Simulation summary

crystal; space group; case; method; energy relative to the unstrained cell [meV/atom]; mean in-plane stress, positive in tension [GPa]
rock-salt PbSe; Fm-3m; +1% biaxial strain in the (110) plane, other dimensions held; r²SCAN+rVV10; 2.234; 1.212